First-principles data

| Crystal | Space group | System | Theory | Remark | Defect formation energy of the +2 charge state for E$_F$ at the valence band edge [eV] | Defect formation energy of the +1 charge state for E$_F$ at the valence band edge [eV] | Defect formation energy of the 0 charge state for E$_F$ at the valence band edge [eV] |
|---|---|---|---|---|---|---|---|
| ZnInAsTe | R3m, No. 160 | Te monovacancy (V$_{Te}$), in the growth that favours it most | r2SCAN+rVV10 with HSE06 band edges | further charges may be stable | 0.89 | 1.61 | 2.07 |
| BaBi$_2$B$_4$O$_{10}$ | P2$_1$/c, No. 14 | Pr substitutional on Bi (Pr$_{Bi}$), site 4e at 0.48 0.18 0.62, in the growth that favours it most | r2SCAN with HSE06 band edges | further charges may be stable | 0.15 | -0.35 | 0.47 |